Computed values

* Ge/Si0.4375Ge0.53125Sn0.03125 (substrate: Ge(110)): HSE06 + spin-orbit coupling ΔE_c (Si0.4375Ge0.53125Sn0.03125 relative to Ge) -0.079 eV, ΔE_v (Ge relative to Si0.4375Ge0.53125Sn0.03125) 0.266 eV, theoretical energy gap of Ge 0.716 eV, theoretical energy gap of Si0.4375Ge0.53125Sn0.03125 0.904 eV
* AlSb/Al0.5625In0.4375Sb (substrate: InAs0.8125Sb0.1875(110)): HSE06 + spin-orbit coupling ΔE_c (Al0.5625In0.4375Sb relative to AlSb) -0.160 eV, ΔE_v (AlSb relative to Al0.5625In0.4375Sb) -0.356 eV, theoretical energy gap of AlSb 1.542 eV, theoretical energy gap of Al0.5625In0.4375Sb 1.026 eV
* GaP/Al0.4375Ga0.5625As0.3125P0.6875 (substrate: GaP(001)): HSE06 + spin-orbit coupling ΔE_c (Al0.4375Ga0.5625As0.3125P0.6875 relative to GaP) -0.260 eV, ΔE_v (GaP relative to Al0.4375Ga0.5625As0.3125P0.6875) -0.00465 eV, theoretical energy gap of GaP 2.22 eV, theoretical energy gap of Al0.4375Ga0.5625As0.3125P0.6875 1.95 eV
* Ga0.0625In0.9375As/InP (substrate: In0.75Al0.25As(001)): HSE06 + spin-orbit coupling ΔE_c (InP relative to Ga0.0625In0.9375As) 0.467 eV, ΔE_v (Ga0.0625In0.9375As relative to InP) 0.409 eV, theoretical energy gap of Ga0.0625In0.9375As 0.333 eV, theoretical energy gap of InP 1.21 eV
* In0.3125Ga0.6875P/AlAs0.8125P0.1875 on GaAs(001): HSE06 + spin-orbit coupling ΔE_c (AlAs0.8125P0.1875 relative to In0.3125Ga0.6875P) -0.211 eV, ΔE_v (In0.3125Ga0.6875P relative to AlAs0.8125P0.1875) 0.210 eV, theoretical energy gap of In0.3125Ga0.6875P 1.960 eV, theoretical energy gap of AlAs0.8125P0.1875 1.959 eV
* LaAl0.25Y0.75O3/LaSc0.25In0.75O3 on LaSc0.25In0.75O3(001): a dielectric-dependent hybrid + spin-orbit coupling (remark: this method failed a lab check: barrier for electrons) ΔE_c (LaSc0.25In0.75O3 relative to LaAl0.25Y0.75O3) -1.078 eV
* ZnTe0.1875Se0.8125/Cd0.125Zn0.875Se (substrate: MgS(110)): HSE06 + spin-orbit coupling ΔE_c (Cd0.125Zn0.875Se relative to ZnTe0.1875Se0.8125) -0.194 eV, ΔE_v (ZnTe0.1875Se0.8125 relative to Cd0.125Zn0.875Se) 0.318 eV, theoretical energy gap of ZnTe0.1875Se0.8125 2.019 eV, theoretical energy gap of Cd0.125Zn0.875Se 2.143 eV
* CaTiO3/BiGa0.5Al0.5O3 (substrate: SrTiO3(001)): a dielectric-dependent hybrid + spin-orbit coupling (remark: this method failed a lab check: barrier for electrons) ΔE_c (BiGa0.5Al0.5O3 relative to CaTiO3) -0.234 eV
* ZnTe0.75Se0.25/Mg0.75Cd0.25Se (substrate: InP(110)): HSE06 + spin-orbit coupling ΔE_c (Mg0.75Cd0.25Se relative to ZnTe0.75Se0.25) -0.415 eV, ΔE_v (ZnTe0.75Se0.25 relative to Mg0.75Cd0.25Se) 1.385 eV, theoretical energy gap of ZnTe0.75Se0.25 1.892 eV, theoretical energy gap of Mg0.75Cd0.25Se 2.863 eV
* CaZrO3/K0.5Ag0.5TaO3 on KTaO3(001): a dielectric-dependent hybrid + spin-orbit coupling (remark: this method failed a lab check: barrier for electrons) ΔE_c (K0.5Ag0.5TaO3 relative to CaZrO3) -2.017 eV
* AlSb0.5As0.5/In0.4375Al0.4375Ga0.125As (substrate: InP(001)): HSE06 + spin-orbit coupling ΔE_c (In0.4375Al0.4375Ga0.125As relative to AlSb0.5As0.5) -0.476 eV, ΔE_v (AlSb0.5As0.5 relative to In0.4375Al0.4375Ga0.125As) 0.202 eV, theoretical energy gap of AlSb0.5As0.5 1.566 eV, theoretical energy gap of In0.4375Al0.4375Ga0.125As 1.293 eV
* InP0.3125As0.6875/Ga0.1875In0.8125As (substrate: InP0.3125As0.6875(001)): HSE06 + spin-orbit coupling ΔE_c (Ga0.1875In0.8125As relative to InP0.3125As0.6875) -0.115 eV, ΔE_v (InP0.3125As0.6875 relative to Ga0.1875In0.8125As) -0.121 eV, theoretical energy gap of InP0.3125As0.6875 0.605 eV, theoretical energy gap of Ga0.1875In0.8125As 0.369 eV
* Mg0.5625Zn0.4375Te/Zn0.5625Hg0.4375Te (substrate: Zn0.5625Hg0.4375Te(001)): HSE06 + spin-orbit coupling ΔE_c (Zn0.5625Hg0.4375Te relative to Mg0.5625Zn0.4375Te) -0.987 eV, ΔE_v (Mg0.5625Zn0.4375Te relative to Zn0.5625Hg0.4375Te) -0.625 eV, theoretical energy gap of Mg0.5625Zn0.4375Te 2.457 eV, theoretical energy gap of Zn0.5625Hg0.4375Te 0.845 eV
* Al0.3125In0.6875As/AlSb0.5625As0.4375 (substrate: InP(001)): HSE06 + spin-orbit coupling ΔE_c (AlSb0.5625As0.4375 relative to Al0.3125In0.6875As) 0.648 eV, ΔE_v (Al0.3125In0.6875As relative to AlSb0.5625As0.4375) -0.172 eV, theoretical energy gap of Al0.3125In0.6875As 1.003 eV, theoretical energy gap of AlSb0.5625As0.4375 1.480 eV
* AlAs/ZnSe on Ge(110): HSE06 + spin-orbit coupling (remark: this method failed a lab check: barrier for electrons) ΔE_c (ZnSe relative to AlAs) -0.171 eV
* GaSb0.25As0.75/In0.4375Al0.125Ga0.4375As (substrate: GaAs(001)): HSE06 + spin-orbit coupling ΔE_c (In0.4375Al0.125Ga0.4375As relative to GaSb0.25As0.75) -0.227 eV, ΔE_v (GaSb0.25As0.75 relative to In0.4375Al0.125Ga0.4375As) 0.288 eV, theoretical energy gap of GaSb0.25As0.75 0.941 eV, theoretical energy gap of In0.4375Al0.125Ga0.4375As 1.00 eV
* Ga0.1875In0.8125As/GaSb0.25As0.75 (substrate: InP(001)): HSE06 + spin-orbit coupling ΔE_c (GaSb0.25As0.75 relative to Ga0.1875In0.8125As) 0.385 eV, ΔE_v (Ga0.1875In0.8125As relative to GaSb0.25As0.75) -0.206 eV, theoretical energy gap of Ga0.1875In0.8125As 0.421 eV, theoretical energy gap of GaSb0.25As0.75 0.600 eV
* KNbO3/Y0.5Bi0.5Sc0.75Lu0.25O3 on SrTiO3(001): a dielectric-dependent hybrid + spin-orbit coupling (remark: this method failed a lab check: barrier for electrons) ΔE_c (Y0.5Bi0.5Sc0.75Lu0.25O3 relative to KNbO3) 2.327 eV
* AlP0.75As0.25/Al0.9375In0.0625P (substrate: Al0.625Ga0.375P(001)): HSE06 + spin-orbit coupling ΔE_c (Al0.9375In0.0625P relative to AlP0.75As0.25) 0.025 eV, ΔE_v (AlP0.75As0.25 relative to Al0.9375In0.0625P) 0.145 eV, theoretical energy gap of AlP0.75As0.25 2.009 eV, theoretical energy gap of Al0.9375In0.0625P 2.180 eV
* In0.6875Al0.3125As0.5P0.5/Al0.5625In0.4375As (substrate: InP(001)): HSE06 + spin-orbit coupling ΔE_c (Al0.5625In0.4375As relative to In0.6875Al0.3125As0.5P0.5) 0.124 eV, ΔE_v (In0.6875Al0.3125As0.5P0.5 relative to Al0.5625In0.4375As) -0.0490 eV, theoretical energy gap of In0.6875Al0.3125As0.5P0.5 1.45 eV, theoretical energy gap of Al0.5625In0.4375As 1.53 eV
* Ga0.6875Al0.3125As/In0.3125Al0.6875As0.25P0.75 (substrate: GaAs(001)): HSE06 + spin-orbit coupling ΔE_c (In0.3125Al0.6875As0.25P0.75 relative to Ga0.6875Al0.3125As) -0.179 eV, ΔE_v (Ga0.6875Al0.3125As relative to In0.3125Al0.6875As0.25P0.75) 0.519 eV, theoretical energy gap of Ga0.6875Al0.3125As 1.718 eV, theoretical energy gap of In0.3125Al0.6875As0.25P0.75 2.057 eV
* Ga0.875Al0.125As/Ga0.3125Al0.6875As (substrate: GaAs0.5625P0.4375(001)): HSE06 + spin-orbit coupling ΔE_c (Ga0.3125Al0.6875As relative to Ga0.875Al0.125As) -0.0605 eV, ΔE_v (Ga0.875Al0.125As relative to Ga0.3125Al0.6875As) 0.336 eV, theoretical energy gap of Ga0.875Al0.125As 1.53 eV, theoretical energy gap of Ga0.3125Al0.6875As 1.80 eV
* β-Ga1.25Al0.75O3/β-Ga0.5Al1.5O3 (substrate: β-Ga1.25Al0.75O3(−201)): a dielectric-dependent hybrid + spin-orbit coupling ΔE_c (β-Ga0.5Al1.5O3 relative to β-Ga1.25Al0.75O3) 0.653 eV, theoretical energy gap of β-Ga1.25Al0.75O3 5.95 eV, theoretical energy gap of β-Ga0.5Al1.5O3 6.86 eV
* Al0.9375Ga0.0625As0.4375Sb0.5625/Ga0.0625In0.9375As (substrate: InAs0.25P0.75(110)): HSE06 + spin-orbit coupling ΔE_c (Ga0.0625In0.9375As relative to Al0.9375Ga0.0625As0.4375Sb0.5625) -1.037 eV, ΔE_v (Al0.9375Ga0.0625As0.4375Sb0.5625 relative to Ga0.0625In0.9375As) -0.089 eV, theoretical energy gap of Al0.9375Ga0.0625As0.4375Sb0.5625 1.507 eV, theoretical energy gap of Ga0.0625In0.9375As 0.382 eV
* Cd0.5625Mg0.4375Se0.5Te0.5/In0.375Ga0.625Sb on In0.375Ga0.625Sb(110): HSE06 + spin-orbit coupling (remark: this method failed a lab check: barrier for electrons) ΔE_c (In0.375Ga0.625Sb relative to Cd0.5625Mg0.4375Se0.5Te0.5) -0.269 eV
* Ge/Si0.875Ge0.125 on Si(001): HSE06 + spin-orbit coupling ΔE_c (Si0.875Ge0.125 relative to Ge) -0.361 eV, ΔE_v (Ge relative to Si0.875Ge0.125) 0.928 eV, theoretical energy gap of Ge 0.455 eV, theoretical energy gap of Si0.875Ge0.125 1.02 eV
* Mg0.8125Hg0.1875S/Zn0.375Hg0.625S (substrate: GaAs(110)): HSE06 + spin-orbit coupling ΔE_c (Zn0.375Hg0.625S relative to Mg0.8125Hg0.1875S) -1.092 eV, ΔE_v (Mg0.8125Hg0.1875S relative to Zn0.375Hg0.625S) -0.881 eV, theoretical energy gap of Mg0.8125Hg0.1875S 3.206 eV, theoretical energy gap of Zn0.375Hg0.625S 1.234 eV
* Ga0.4375Al0.5625Sb/GaSb0.9375As0.0625 (substrate: GaSb(110)): HSE06 + spin-orbit coupling ΔE_c (GaSb0.9375As0.0625 relative to Ga0.4375Al0.5625Sb) -0.499 eV, ΔE_v (Ga0.4375Al0.5625Sb relative to GaSb0.9375As0.0625) -0.215 eV, theoretical energy gap of Ga0.4375Al0.5625Sb 1.20 eV, theoretical energy gap of GaSb0.9375As0.0625 0.481 eV
* Al0.25In0.75P/Ga0.75In0.25As (substrate: GaAs(001)): HSE06 + spin-orbit coupling ΔE_c (Ga0.75In0.25As relative to Al0.25In0.75P) -0.440 eV, ΔE_v (Al0.25In0.75P relative to Ga0.75In0.25As) -0.612 eV, theoretical energy gap of Al0.25In0.75P 2.002 eV, theoretical energy gap of Ga0.75In0.25As 0.950 eV
* In0.6875Ga0.3125As/In0.375Al0.375Ga0.25As on In0.5Al0.5As(001): HSE06 + spin-orbit coupling ΔE_c (In0.375Al0.375Ga0.25As relative to In0.6875Ga0.3125As) 0.498 eV, ΔE_v (In0.6875Ga0.3125As relative to In0.375Al0.375Ga0.25As) 0.215 eV, theoretical energy gap of In0.6875Ga0.3125As 0.479 eV, theoretical energy gap of In0.375Al0.375Ga0.25As 1.19 eV
* Ga0.5In0.5As/AlSb0.375As0.625 (substrate: InP(001)): HSE06 + spin-orbit coupling ΔE_c (AlSb0.375As0.625 relative to Ga0.5In0.5As) 0.775 eV, ΔE_v (Ga0.5In0.5As relative to AlSb0.375As0.625) 0.0960 eV, theoretical energy gap of Ga0.5In0.5As 0.652 eV, theoretical energy gap of AlSb0.375As0.625 1.52 eV
* Zn0.375Cd0.625Se/Cd0.3125Mg0.6875Se on InP(001): HSE06 + spin-orbit coupling ΔE_c (Cd0.3125Mg0.6875Se relative to Zn0.375Cd0.625Se) 0.572 eV, ΔE_v (Zn0.375Cd0.625Se relative to Cd0.3125Mg0.6875Se) 0.504 eV, theoretical energy gap of Zn0.375Cd0.625Se 1.62 eV, theoretical energy gap of Cd0.3125Mg0.6875Se 2.69 eV